Calculated properties

Q: What does PBEsol+DMFT give for MgTi2O4 (space group Fd-3m) (-1.2% biaxial strain in the (111) plane)?
A: The electronic specific heat coefficient C_el/T is 20.076 mJ/(mol K²).

Q: What does PBEsol+DMFT give for AlNb₆Sn (space group Pm3̄)?
A: The electronic specific heat coefficient C_el/T is 35.576 mJ/(mol K²).

Q: What does PBEsol+DMFT give for MoTa₅ (space group P4/mmm)?
A: The electronic specific heat coefficient C_el/T is 16.938 mJ/(mol K²).

Q: What does PBEsol+DMFT give for Ta₇Ti (space group P4/mmm)?
A: The electronic specific heat coefficient C_el/T is 30.976 mJ/(mol K²).

Q: What does PBEsol+DMFT give for V2WMo2 (space group R-3m)?
A: The electronic specific heat coefficient C_el/T is 7.695 mJ/(mol K²).

Task: estimate the PBEsol+DMFT result for H₆PdPt (space group R3̄).
Answer: electronic specific heat coefficient C_el/T 2.408 mJ/(mol K²)

Q: What does PBEsol+DMFT give for GeNiSb (space group R3̄m) (constrained to the NiSnSb lattice)?
A: The electronic specific heat coefficient C_el/T is 5.067 mJ/(mol K²).

Task: estimate the PBEsol+DMFT result for PtPd2Si4 (space group R-3m) (at 3 GPa).
Answer: electronic specific heat coefficient C_el/T 5.411 mJ/(mol K²)

Q: What does PBEsol+DMFT give for P₂Se₄TiZr₃ (space group Pm)?
A: The electronic specific heat coefficient C_el/T is 8.32 mJ/(mol K²).

Q: What does PBEsol+DMFT give for GeV (space group P2₁3)?
A: The electronic specific heat coefficient C_el/T is 3.174 mJ/(mol K²).

Task: estimate the PBEsol+DMFT result for CaCo₂SbSi (space group I4mm) ((001) in-plane biaxial strain of -1.2%).
Answer: electronic specific heat coefficient C_el/T 9.715 mJ/(mol K²)

Q: What does PBEsol+DMFT give for HfSe₂Te₂Ti (space group P3m1) (constrained to the HfZrSe₂Te₂ lattice) (remark: doubtful: differences from other cells or methods may come from unequal k-meshes, smearings or other settings)?
A: The electronic specific heat coefficient C_el/T is 1.728 mJ/(mol K²).

Task: estimate the PBEsol+DMFT result for HfRu₂Si (space group P4/mmm).
Answer: electronic specific heat coefficient C_el/T 0.808 mJ/(mol K²)

Task: estimate the PBEsol+DMFT result for PdSSnTe₃ (space group Cm).
Answer: electronic specific heat coefficient C_el/T 5.928 mJ/(mol K²)

Q: What does PBEsol+DMFT give for ScPd2 (space group Fd-3m)?
A: The electronic specific heat coefficient C_el/T is 3.822 mJ/(mol K²).

Task: estimate the PBEsol+DMFT result for La2Ni2SnSiAs2 (space group P4mm).
Answer: electronic specific heat coefficient C_el/T 12.944 mJ/(mol K²)

Q: What does PBEsol+DMFT give for Hf3TaNi2 (space group Fmm2)?
A: The electronic specific heat coefficient C_el/T is 10.668 mJ/(mol K²).

Q: What does PBEsol+DMFT give for O₃PbRu (space group Pnma) (pressurized to 2 GPa)?
A: The electronic specific heat coefficient C_el/T is 22.665 mJ/(mol K²).

Task: estimate the PBEsol+DMFT result for Ta4Co7Ag (space group R-3m).
Answer: electronic specific heat coefficient C_el/T 51.55 mJ/(mol K²)

Task: estimate the PBEsol+DMFT result for VW2C2 (space group Immm).
Answer: electronic specific heat coefficient C_el/T 5.475 mJ/(mol K²)

Task: estimate the PBEsol+DMFT result for Co₂IrLa (space group C2/m).
Answer: electronic specific heat coefficient C_el/T 56.84 mJ/(mol K²)

Q: What does PBEsol+DMFT give for Co₅Ge₃Ni (space group P6₃/mcm) (pressurized to 4 GPa)?
A: The electronic specific heat coefficient C_el/T is 43.992 mJ/(mol K²).

Task: estimate the PBEsol+DMFT result for CoSiTi (space group P4/nmm).
Answer: electronic specific heat coefficient C_el/T 8.079 mJ/(mol K²)

Measurements on Nb3Si (Pm-3n) find a Sommerfeld coefficient of 24 mJ/(mol K²) (A15).
Task: estimate the PBEsol+DMFT result for A15 Nb3Si (space group Pm-3n).
Answer: electronic specific heat coefficient C_el/T 13.040 mJ/(mol K²)

Q: What does PBEsol+DMFT give for Co₃IrNi (space group Imm2)?
A: The electronic specific heat coefficient C_el/T is 52.40 mJ/(mol K²).

Q: What does PBEsol+DMFT give for CrN₄NbTi₂ (space group C2/m)?
A: The electronic specific heat coefficient C_el/T is 18.496 mJ/(mol K²).

Task: estimate the PBEsol+DMFT result for Co7Ag (space group Fm-3m).
Answer: electronic specific heat coefficient C_el/T 242.00 mJ/(mol K²)

Task: estimate the PBEsol+DMFT result for a (010)-oriented film of Pt₂Ti (~8 Å thick).
Answer: electronic specific heat coefficient C_el/T 11.205 mJ/(mol K²)

Task: estimate the PBEsol+DMFT result for Ni₅Pt₇ (space group Pmm2) ((010) in-plane biaxial strain of +1%).
Answer: electronic specific heat coefficient C_el/T 97.10 mJ/(mol K²)

Task: estimate the PBEsol+DMFT result for a (112̄0)-oriented surface of Cr₂MoN₄W (space group P6̄m2) (7.0 Å thick layer).
Answer: electronic specific heat coefficient C_el/T 33.024 mJ/(mol K²)

Q: What does PBEsol+DMFT give for HfS₆TiV (space group P3m1)?
A: The electronic specific heat coefficient C_el/T is 28.980 mJ/(mol K²).

Task: estimate the PBEsol+DMFT result for WRuNi2 (space group I4/mmm).
Answer: electronic specific heat coefficient C_el/T 11.040 mJ/(mol K²)